r2SCAN predicts that the (010) surface of Mg6S5Se (C2/m) (5.5 Å film) has an E$_{vac}$ − E$_{VBM}$ of 4.81 eV. HSE06 predicts that double perovskite TaAlCa$_{2}$O$_{6}$(010) surface (10.8 Å thick film) has an E$_{vac}$ − E$_{VBM}$ of 6.88 eV. r²SCAN+rVV10 gives In$_{4}$CuAg$_{3}$Te$_{8}$(101) surface (P$\bar{4}$) (terminated by 2 Te over 2 In, from the bulk band edges) an E$_{vac}$ − E$_{VBM}$ of 5.13 eV. r²SCAN+U predicts that double perovskite barium nickel tungstate(111) surface (terminated by half a layer of Ni over BaO$_{3}$, from the bulk band edges) has an E$_{vac}$ − E$_{VBM}$ of 4.90 eV. r2SCAN predicts that Pt$_{2}$BaS$_{3}$(100) surface (P4$_{1}$2$_{1}$2) (terminated by Pt over S, from the bulk band edges) has an E$_{vac}$ − E$_{VBM}$ of 4.60 eV. r²SCAN+rVV10 predicts that K$_{2}$SiAs$_{2}$(010) surface (Ibam) has an E$_{vac}$ − E$_{VBM}$ of 2.70 eV. HSE06 gives C$_{6}$H$_{8}$KN$_{5}$O$_{2}$(10$\bar{1}$) surface (C2/c) (terminated by half a layer of K over 2 H, from the bulk band edges) an E$_{vac}$ − E$_{VBM}$ of 6.22 eV. r²SCAN+rVV10 predicts that Ca$_{5}$P$_{3}$(001) surface (Pnma) has an E$_{vac}$ − E$_{VBM}$ of 2.54 eV. r2SCAN gives monoclinic palladium diselenide(100) surface (terminated by Se over Pd, from the bulk band edges) an E$_{vac}$ − E$_{VBM}$ of 5.74 eV. HSE06 gives the (110) surface of stannite Cu2MnSnSe4 (I-42m) (ending in Cu2Se1.5 (out of Cu2Se2) over MnSnSe2, from the bulk band edges) an E$_{vac}$ − E$_{VBM}$ of 6.04 eV. r²SCAN+rVV10 gives the (100) surface of Ga(NO2)(NO3)4 (I-4) an E$_{vac}$ − E$_{VBM}$ of 8.25 eV. r²SCAN+rVV10 gives Zn$_{2}$BaSb$_{2}$(101) surface (Pnma) an E$_{vac}$ − E$_{VBM}$ of 3.42 eV.